{"compound": "ZrRe3B4", "space_group": "P6_3/m, hexagonal", "method": "PBE", "net moment [μB/formula unit]": 0.00}
{"compound": "GdTaS4", "space_group": "C2/c", "method": "PBEsol", "remark": "another spin order may be lower", "net moment [μB per formula unit]": 7.00}
{"compound": "CaVO2Se", "space_group": "Amm2, orthorhombic", "method": "PBE", "remark": "another spin order may be lower", "magnetic moment [μB/formula unit]": 1.00}
{"compound": "RhTc2O6", "space_group": "P4_2/mnm, tetragonal", "method": "r2SCAN", "magnetic moment [μB per formula unit]": 0.00}
{"compound": "CaLa2As2Te", "space_group": "P3m1, trigonal", "method": "r²SCAN+rVV10", "net magnetic moment [μB per formula unit]": 0.00}
{"compound": "TiAu2Cu", "space_group": "P4/mmm, tetragonal", "method": "HSE06", "remark": "another spin order may be lower", "magnetic moment [μB per formula unit]": 0.95}
{"compound": "Co4Cu3Ni", "space_group": "Immm", "method": "PBEsol", "remark": "another spin order may be lower", "total spin moment [μB/formula unit]": 6.92}
{"compound": "Be2TaN3", "space_group": "P-3m1", "method": "r2SCAN", "total magnetic moment [μB/formula unit]": 0.00}
{"compound": "KCu2S2", "space_group": "P-3m1, trigonal", "method": "r2SCAN", "total magnetic moment [μB per formula unit]": 0.00}
{"compound": "MnFe2GaN4", "space_group": "I-42m, tetragonal", "method": "r2SCAN", "net magnetic moment [μB per formula unit]": 0.00}
{"compound": "LiSnVCl6", "space_group": "P-31c, trigonal", "method": "r²SCAN+U", "net moment per formula unit [μB]": 0.00}
{"compound": "SbAsF6", "space_group": "Fdd2, orthorhombic", "method": "PBEsol", "total spin moment per formula unit [μB]": 0.00}